Simulation summary

the niobium rhodium indium antimonide Nb2Rh2InSb (space group I-42d, tetragonal) was studied in HSE06+SOC, where its undoped carriers of each sign (600 K) equals 1.3e+16 per cm³ and its undoped carriers of each sign (900 K) equals 4.6e+17 per cm³.

Within r²SCAN, TiTaCrRh (space group F-43m) is found to have a nearest neighbours (Ta–Cr) of 2.67 Å, a nearest neighbours (Ti–Cr) of 2.67 Å and a nearest neighbours (Ti–Rh) of 2.67 Å.

Within HSE, Y4CoSc3W4O24 (space group Cc, monoclinic) is found to have a theoretical band gap with spin-orbit coupling of 3.87 eV.

NH4In(C2O4)2·2H2O (space group P6_222, hexagonal) was studied in r2SCAN+rVV10, where its energy above hull equals 42 meV/atom, its cohesive energy equals 4.68 eV/atom and its density equals 2.17 g/cm³.

the cesium uranium neptunium sulfide Cs3U2NpS9 (space group P-3m1, trigonal) was studied in r2SCAN+rVV10, where its hole mass (in the ab plane) equals 0.94 m_e and its hole mass (along c) equals 3.4 m_e.

Within r²SCAN, the La-Pd-Sn compound La2Pd3Sn5 (space group Ibam, orthorhombic) is found to have a resistivity times mean free path along worst axis of 44.7 ×10⁻¹⁶ Ω m².

Hole carriers in SiAs2Te4 (space group R-3m, rhombohedral) was studied in r2SCAN+SOC (remark: The undoped crystal's own electrons and holes change the coefficient by 10 μV/K or more up to 10²⁰ per cm³ at 300 K, up to 10²⁰ at 600 K and up to 10²¹ at 900 K, and the second set's often at heavier doping and lower temperature too. Those values, of which some even have their sign reversed, hang on the overlap, and on giving electrons and holes the same relaxation time. r2SCAN can close a real gap. HSE06 gives these bands a gap of 0.02 eV), where its Seebeck coefficient at 900 K (doping 1e+18 per cm³) equals -21 μV/K, its Seebeck coefficient at 900 K (doping 1e+20 per cm³) equals 18 μV/K and its Seebeck coefficient at 900 K (doping 1e+21 per cm³) equals 81 μV/K.

AgCuCdSiTe4 (space group I-4, tetragonal) was studied in r²SCAN, where its volume equals 29.7 Å³ per atom.

Within r²SCAN, the sodium manganese chromium selenide Na2MnCr2Se6 (space group C2/m, monoclinic) (absolute temperature 300 K) is found to have a lattice thermal conductivity of 3.3 W/(m K), an isotopically pure lattice thermal conductivity of 3.3 W/(m K), a lattice thermal conductivity in 100 nm grains of 2.6 W/(m K), a lattice thermal diffusivity of 1.9 mm²/s, an isochoric heat capacity of 1.76 MJ/(m³ K) and a heat capacity weighted anharmonic linewidth percent of frequency of 1.8.

Within r2SCAN with HSE06 band edges, Mg vacancy in Mg2GeO4 (space group Pnma) (site 4a at 0 0 0) is found to have an emission width at 300 K (electron capture at charge -1) of 0.72 eV.

Within HSE, 12R-Cs2NaCrF6 is found to have a theoretical least direct gap of 5.88 eV.

Ta2NbO6 (space group P42/mnm) was studied in r²SCAN, where its electron mass (in the ab plane) equals 1.2 m_e and its electron mass (along c) equals 2.0 m_e.

the palladium iridium fluoride PdIr2F9 (space group P-1, triclinic) (temperature: 300) was studied in Boltzmann equation in PET-OMat, on a structure that the potential relaxed and DFT didn't (remark: without scattering by electrons or spins), where its mean lattice thermal conductivity at 300 K by the Boltzmann equation in a learned potential equals 6.10 W/(m K), its lattice thermal conductivity in its best direction at 300 K by the Boltzmann equation in a learned potential equals 7.40 W/(m K), its lattice thermal conductivity in its worst direction at 300 K by the Boltzmann equation in a learned potential equals 5.14 W/(m K), its ratio of the best direction's lattice thermal conductivity to the worst's at 300 K by the Boltzmann equation in a learned potential equals 1.44, its mean lattice thermal conductivity with one isotope of each element at 300 K by the Boltzmann equation in a learned potential equals 6.11 W/(m K) and its lattice thermal conductivity along a at 300 K by the Boltzmann equation in a learned potential equals 5.63 W/(m K).

ScRh4In3 (space group R-3m) (+2.25% shear strain between [1-100] and [0001]) was studied in r2SCAN+SOC (remark: doubtful: the average over energy may be far from the value at the Fermi level itself, and can even change the other way), where its density of states within about 0.2 eV of the Fermi level equals 0.468 states/eV per atom.

SrMn2Sb2 (space group P-3m1) (+2% biaxial strain in the (0001) plane, other dimensions held) was studied in r²SCAN (remark: not the ground state; doubtful: it relaxed to a cell whose proportions differ from the given one's by over 8%), where its net moment equals 1.99 μB per atom.

La(HCO2)3 (space group R3m, rhombohedral) was studied in r²SCAN (remark: signs depend on the cell's orientation), where its Pockels coefficient (r22) equals -3.05 pm/V, its Pockels coefficient (r51) equals -1.87 pm/V, its Pockels coefficient (r33) equals 1.39 pm/V and its Pockels coefficient (r13) equals -0.56 pm/V.

the Ni-Hf-Ga compound Ni2HfGa (space group P6_3/mmc, hexagonal) was studied in r²SCAN, where its permittivity at 633 nm (ε1) equals 2.7 and its permittivity at 633 nm (ε2) equals 11.

AcPaMo2O8 (space group I-4) was studied in r2SCAN+U, where its electrons per atom (filled shells, Pa 5f) equals 1.4, its band centre from the valence band top (filled shells, Pa 5f) equals -3.44 eV, its electrons per atom (filled shells, Mo 4d) equals 3.7, its band centre from the valence band top (filled shells, Mo 4d) equals -4.09 eV, its electrons per atom (filled shells, O 2p) equals 4.7 and its band centre from the valence band top (filled shells, O 2p) equals -3.98 eV.

the lanthanum copper telluride La4Cu2Te3 (space group C2/m, monoclinic) was studied in GGA-PBEsol, where its density equals 6.90 g/cm³, its energy above competing phases equals 23 meV/atom and its states at Fermi level equals 0.65 per eV per atom.

Within r2SCAN with HSE06 band edges, a Mn-for-Hf substitution in HfGe2O6 (space group C2/c, monoclinic) (remark: further charges may be stable) is found to have a zero phonon line (hole capture at charge -1) of 2.99 eV, a relaxation energy (hole capture at charge -1) of 1.12 eV, a mean phonon energy (hole capture at charge -1) of 66 meV, a lower bound on the Huang Rhys factor (hole capture at charge -1) of 16.9, a classical barrier to nonradiative capture (hole capture at charge -1) of 0.79 eV and an emission peak if radiative (hole capture at charge -1) of 1.88 eV.

NaCl-type NpS (ε_biax = +0.8% in the (001) plane) was studied in GGA-PBEsol, where its net moment equals 1.90 μB per atom.

C17H14ClNO (space group P21) was studied in r2SCAN+rVV10 shifted to the HSE06 gap, where its refractive index at 589 nm (at 35° from a) equals 1.67, its refractive index at 589 nm (along b) equals 1.71 and its refractive index at 589 nm (at 30° from c) equals 2.10.

C2O2Cl2 (space group Pbca, orthorhombic) was studied in r2SCAN+rVV10, where its energy above hull equals 167 meV/atom, its cohesive energy equals 4.62 eV/atom and its density equals 2.02 g/cm³.

Ca2MgGeN (space group P4/mmm) was studied in r²SCAN, where its interband ε2 (3 eV) equals 13 and its interband ε2 (5 eV) equals 7.9.